| crystal | functional | remark | hole barrier [eV] |
|---|---|---|---|
| largely disordered CdHf in contact with amorphous ZrO2, interfacial oxygen 2 nm⁻² | r²SCAN with HSE06 band edges | a learned potential made the glass; doubtful | 4.346 |
| hexagonal LiPd(0001)/rhombohedral Bi2Se3(0001) stack | r²SCAN+rVV10 with HSE06 band edges | this method failed a lab check: a barrier's change between two metals on one substrate | 1.46 |
| amorphous Al0.6Sc0.4O1.5 on GaN | r²SCAN with hybrid band edges | a learned potential made the glass | 1.214 |
| Mo3Zr in contact with amorphous ZrO2 | r²SCAN with HSE06 band edges | a learned potential made the glass; doubtful | 4.114 |
| CaCd in contact with amorphous ZrO2 | r²SCAN with HSE06 band edges | a learned potential made the glass; doubtful | 4.36 |
| OsTa in contact with amorphous Al2O3 | r²SCAN with HSE06 band edges | a learned potential made the glass; doubtful | 4.368 |
| amorphous Al0.9Si0.1O1.55/GaN heterojunction | r²SCAN with hybrid band edges | a learned potential made the glass | 1.674 |
| amorphous Sc0.9Ca0.1O1.45/4H-SiC heterojunction | r²SCAN with hybrid band edges | a learned potential made the glass | 2.32 |
| crystalline Zr3NbC4 in contact with amorphous Al2O3, interfacial oxygen 4.5 nm⁻² | r²SCAN with HSE06 band edges | a learned potential made the glass; doubtful | 4.532 |
| amorphous Zr0.8P0.2O1.28N0.55 on GaN | r²SCAN with hybrid band edges | a learned potential made the glass | 0.179 |
| crystalline V3ScN4 in contact with amorphous Al2O3 | r²SCAN with HSE06 band edges | a learned potential made the glass; doubtful | 4.633 |
| crystalline Re3Tc on amorphous Al2O3 with 2 O/nm² between them | r²SCAN with HSE06 band edges | a learned potential made the glass; doubtful | 3.934 |
| Fm-3m Ca(111) on Fm-3m PoO2(111) | r²SCAN+rVV10 with HSE06 band edges | this method failed a lab check: a barrier's change between two metals on one substrate | 2.58 |
| Ba3Ti in contact with amorphous ZrO2 | r²SCAN with HSE06 band edges | a learned potential made the glass; doubtful | 4.377 |
| amorphous Si0.8Nd0.2O1.9/4H-SiC heterojunction | r²SCAN with hybrid band edges | a learned potential made the glass; 4f levels left out | 2.368 |
| AgTa in contact with amorphous ZrO2 | r²SCAN with HSE06 band edges | a learned potential made the glass; doubtful | 4.04 |